With PBE, we obtain for FeAl in Pm-3m a volume of the conventional unit cell of 23.76 Å³, a number of atoms in the cell of 2 and a volume per atom of 11.88 Å³.
Calculations on Rb3Mg2BrCl6 in No. 123 with r²SCAN+rVV10 yield a cell volume (Z = 2) of 661.2 Å³.
Calculations on VW in No. 227 with HSE06 yield a conventional cell volume of 231.1 Å³ and a number of atoms in the cell of 16.
Calculations on Sr2CoRhO5 in Cmc21 with r²SCAN+U yield a unit cell volume of 462.2 Å³ and a number of formula units Z of 4.
With PBEsol, we obtain for fluorite-type PtAl2 a volume of the unit cell (12 atoms) of 204.5 Å³.
With PET-OMAD-S (machine-learned potential), we obtain for PdSe2 in No. 205 a unit cell volume of 232.7 Å³ and a number of formula units Z of 4.
Calculations on KMg4Bi3 in No. 166 with PET-OMat-S (machine-learned potential) yield a volume of the conventional unit cell (hexagonal axes, Z = 3) of 797.5 Å³.
Calculations on ordered Sr0.2Ca0.8O in No. 12 with PBEsol yield a unit cell volume of 284.0 Å³ and a number of atoms in the cell of 20.
With r2SCAN, we obtain for CuInBi in No. 186 a unit cell volume of 143.2 Å³ and a number of atoms in the cell of 6.
With r2SCAN, we obtain for Ba2Mg3Ga in R-3m a unit cell volume (hexagonal axes, 18 atoms) of 558.8 Å³.
With r²SCAN+rVV10, we obtain for ordered Mo0.25W0.75Te2 in No. 44 a volume of the unit cell of 619.7 Å³ and a number of atoms in the cell of 24.
With HSE06, we obtain for CuZn4AlS6 in No. 5 a volume of the conventional unit cell of 469.4 Å³, a number of formula units Z of 2 and a volume per atom of 19.56 Å³.